DFT results

formula & space group & method & avg. imaginary dielectric constant from band-to-band transitions (800–2500 nm) & average C_abs/V of a small sphere in water (λ = 700–1350 nm) [μm² per μm³] & average C_abs/V of a small sphere in water (λ = 400–700 nm) [μm² per μm³] \\
\hline
YZr4N4 & No. 87 & DFT (r2SCAN) & 38.6 & 5.5 & 27.1 \\
TiW7 & No. 123 & DFT (r2SCAN) & 35.2 & 4.3 & 11.7 \\
NbOsB & No. 55 & DFT (r2SCAN) & 28.6 & 3.21 & 6.8 \\